| crystal | space group | method | remark | result |
|---|---|---|---|---|
| a-Al0.6Si0.4O1.504N0.131 | - | r2SCAN+rVV10 | a learned potential made the glass | isochoric specific heat capacity from harmonic phonons at 100 K 0.236 J/(g K); isochoric specific heat capacity from harmonic phonons at 150 K 0.401 J/(g K); isochoric specific heat capacity from harmonic phonons at 200 K 0.545 J/(g K); isochoric specific heat capacity from harmonic phonons at 250 K 0.664 J/(g K); isochoric specific heat capacity from harmonic phonons at room temperature 0.762 J/(g K); isochoric specific heat capacity from harmonic phonons at 400 K 0.904 J/(g K) |
| GaWMoO6 | Pc | r2SCAN+U | - | ρ 7.51 g/cc |
| orthorhombic YAu | Cmcm | HSE06 | - | computed band gap Eg 0.00 eV |
| hexagonal BABF (BaAl(BO3)F2) | P-62c | r2SCAN | - | max. thickness-shear k² 0.5 %; largest effective e31 of a substrate-clamped film 0.20 C/m2; (e31,f²/ε)_max 0.5 GPa |